Simulation summary

Cd3Sc6SiZn2 [Amm2]; r2SCAN+D3(BJ); average volume per atom: 19.6 A^3/atom
CClF3 [Cmc2_1]; rev-vdW-DF2 (remark: doubtful: two programs disagree under rev-vdW-DF2); average volume per atom: 15.6 A^3/atom
K3NdTm2S6 [C2/m]; r2SCAN+rVV10; average volume per atom: 25.6 A^3/atom
CeP2 [Cc]; r2SCAN; average volume per atom: 22.2 A^3/atom
CuLiO2 [R-3m]; r2SCAN+U; average volume per atom: 8.5 A^3/atom
Al4Li3SiSr2 [P-4m2]; r2SCAN; average volume per atom: 21.8 A^3/atom
At2Cd [P-3m1]; HSE06+D3; average volume per atom: 39.6 A^3/atom
B7VY3 [Cmcm]; r2SCAN; average volume per atom: 11.7 A^3/atom
Ca3O7Ti2 [Cmc2_1]; rigid-ion Morse (force field); average volume per atom: 12.0 A^3/atom
ordered ScSb0.2As0.8 [Immm]; PET-OMAD-S (machine-learned potential); average volume per atom: 20.7 A^3/atom
Fe3Mo [Pm-3n]; PET-OMat-S (machine-learned potential); average volume per atom: 12.5 A^3/atom
Ca3GeS5 [Pnma]; r2SCAN; average volume per atom: 23.1 A^3/atom
Pb3SSe5Sn3 [P3m1]; HSE06; average volume per atom: 28.0 A^3/atom
AgCl6EuK2 [R-3m]; r2SCAN+rVV10; average volume per atom: 29.8 A^3/atom
In6PSb5 [Pmm2]; PET-OMat-S (machine-learned potential); average volume per atom: 34.7 A^3/atom
Pt3W [Pmmm]; r2SCAN; average volume per atom: 15.2 A^3/atom